Calculated properties

Formula  Symmetry  Method  Remark  Result
R8 elemental silicon  -  MACE-MPA-0 (machine-learned potential)  doubtful: this method may have relaxed the cell to another structure than the given one  cell volume (hexagonal axes) 441.8 Å³; number of atoms in the cell 24; volume per atom 18.41 Å³
tetragonal InTi2ScC  P4/mmm  r²SCAN  -  cell volume (Z = 1) 81.24 Å³
tetragonal AlTlPo2  I4/mcm  r2SCAN+rVV10  -  cell volume (Z = 4) 525.3 Å³
CoF4  P21/c  r2SCAN+U  -  cell volume (10 atoms) 122.8 Å³; volume per atom 12.28 Å³
AlB2-type LuB2  P6/mmm  r²SCAN  -  cell volume (3 atoms) 33.54 Å³
cubic dysprosium sesquioxide (Dy2O3)  Ia-3  BEEF-vdW  -  cell volume (Z = 16) 1230 Å³
WRe3C4  P-6m2  r²SCAN  -  cell volume (Z = 1) 80.64 Å³
tetragonal germanium(II) sulfide (GeS)  P4/nmm  r2SCAN+rVV10  -  cell volume 82.68 Å³; number of atoms in the cell 4; volume per atom 20.67 Å³
orthorhombic In6Ag6Y  Immm  r²SCAN  -  cell volume 540.5 Å³; number of atoms in the cell 26
La4Y2Pb2C  I4/mmm  r2SCAN+rVV10  -  cell volume 502.6 Å³; number of formula units Z 2
Sr2PaScBi4  P2/m  r2SCAN+rVV10  -  cell volume (Z = 1) 269.1 Å³
ZrPdPt7  Fmm2  r2SCAN+SOC  -  cell volume 563.4 Å³; number of atoms in the cell 36